AuSe (space group C2/m); PET-OMATPES (a learned potential that was trained on r2SCAN), at its own relaxed structure and not DFT's; conventional cell volume 198.6 Å³; number of atoms in the cell 8
Sn2TaS2Se4 (space group P3m1, No. 156); r2SCAN+rVV10; conventional cell volume (Z = 1) 215.7 Å³
CuNi3Se4 (space group P-4m2); r²SCAN; conventional cell volume 152.6 Å³; number of formula units Z 1; volume per atom 19.07 Å³
Zr10O14N2Se3 (space group I-4m2, No. 119); r2SCAN+rVV10; conventional cell volume (58 atoms) 757.5 Å³
In2CdGeP4 (space group I-42m, No. 121); r²SCAN; conventional cell volume (16 atoms) 385.3 Å³
intermetallic Ti8Co7Ir (space group I4/mmm, No. 139); GGA-PBEsol; conventional cell volume 416.0 Å³; number of formula units Z 2
MgTiCl3 (space group Cmcm); GGA-PBE; conventional cell volume 437.6 Å³; number of formula units Z 4
Pt4Pb (space group I4/m); GGA-PBEsol; conventional cell volume (10 atoms) 165.3 Å³; volume per atom 16.53 Å³
aluminum oxide (Al2O3) (space group P6_3/mmc, No. 194); MS-PBEl; conventional cell volume 92.13 Å³; number of atoms in the cell 10; volume per atom 9.213 Å³
intermetallic TiNbRu4Al2 (space group Pmm2, No. 25); SevenNet-l3i5 (machine-learned potential); conventional cell volume 119.3 Å³; number of atoms in the cell 8
ThSi2 (space group P6/mmm); MACE-MPA-0 (a learned potential that was trained on PBE), at its own relaxed structure and not DFT's; conventional cell volume 61.23 Å³; number of formula units Z 1
titanium zirconium nitride (Ti4ZrN4) (space group I4/m, No. 87); HSE; conventional cell volume 195.6 Å³; number of formula units Z 2
RbHS (space group P2_1/m, No. 11); SevenNet-0 (machine-learned potential); conventional cell volume 164.6 Å³; number of formula units Z 2
CsRbPdF4 (space group Pmmm); N12; conventional cell volume (7 atoms) 160.1 Å³
Ga15InCu16Te16S16 (space group P1, No. 1); r2SCANh; conventional cell volume 1456 Å³; number of formula units Z 1
Zn4CdSe2Te3 (space group Cm, No. 8); Stillinger-Weber (force field); conventional cell volume 541.2 Å³; number of formula units Z 2